DFT results

Formula & Space group & Functional & Result \\
\hline
rhombohedral N2 Ru1 Zr1 & R-3m & PET-OMat-S (machine-learned potential) & volume of the unit cell (hexagonal axes, 12 atoms) 128.3 Å³; volume per atom 10.69 Å³ \\
tetragonal K1 Te2 Tl1 & I-4 & GGA-PBEsol & volume of the unit cell (32 atoms) 1052 Å³; volume per atom 32.88 Å³ \\
cubic Ag3 Te4 V1 & P-43m & HSE06 & volume of the unit cell (Z = 1) 274.1 Å³; volume per atom 34.26 Å³ \\
orthorhombic Al4 As3 P1 & Amm2 & GFN1-xTB (tight binding) & volume of the unit cell 344.6 Å³; number of formula units Z 2; volume per atom 21.53 Å³ \\